Calculations on NaCuSiF<sub>6</sub> (space group P-31c) with DFT (r2SCAN) yield a unit cell volume of 217.8 Å³, a number of formula units Z of 2 and a volume per atom of 12.10 Å³.
Calculations on PbTiO3 (space group R-3) with r²SCAN+rVV10 yield a unit cell volume (hexagonal axes, Z = 6) of 456.3 Å³.
With MACE-MPA-0 (machine-learned potential), we obtain for Hf2TiMoN4 (space group P2/m) a cell volume V of 87.00 Å³ and a number of atoms in the cell of 8.
With DFT (PBEsol), we obtain for V<sub>2</sub>SeS (space group C2/m) a volume of the unit cell of 224.4 Å³ and a number of atoms in the cell of 16.
With SevenNet-0 (machine-learned potential), we obtain for Cs2PtCl2Br2 (space group Pmm2, no. 25) a unit cell volume of 292.2 Å³ and a number of atoms in the cell of 7.
Calculations on thallium lead plutonium chloride (TlPb<sub>2</sub>PuCl<sub>8</sub>) (space group Pmmm) with r²SCAN+rVV10 yield a conventional cell volume (Z = 1) of 339.8 Å³ and a volume per atom of 28.32 Å³.
With SevenNet-0 (machine-learned potential), we obtain for mercury lead tin sulfide (Hg<sub>2</sub>PbSnS<sub>4</sub>) (space group Cmmm) a cell volume V (16 atoms) of 380.4 Å³.
Calculations on Fe5Co (space group Cmmm) with MACE-MPA-0 (machine-learned potential) yield a conventional cell volume (Z = 2) of 141.5 Å³.
With PET-MAD-S 1.6 (machine-learned potential), we obtain for CuAgCdPbSe<sub>2</sub>Te<sub>2</sub> (space group P1) a unit cell volume of 239.3 Å³ and a number of formula units Z of 1.
Calculations on La2AsTe (space group Pmmn) with HSE03 yield a unit cell volume of 253.3 Å³ and a number of formula units Z of 2.
With DFT (PBEsol), we obtain for mercury indium aluminum fluoride (Hg<sub>2</sub>InAlF<sub>4</sub>) (space group P1) (remark: doubtful) a unit-cell volume of 182.4 Å³ and a number of atoms in the cell of 8.
Calculations on LiMgPdSn-type MnFeCoGe with DFT (r2SCAN) yield a unit-cell volume of 182.4 Å³ and a number of formula units Z of 4.